Within r2SCAN, tetragonal Pd9Mn2Hf [P4/mmm] is found to have an average volume per atom of 15.2 Å³ per atom.
Within r2SCAN+rVV10, GaSF [Pnnm] is found to have an electron effective mass along c of 0.25 m_0, an electron effective mass along the a axis of 0.44 m_0 and an effective electron mass in the b direction of 0.49 m_0.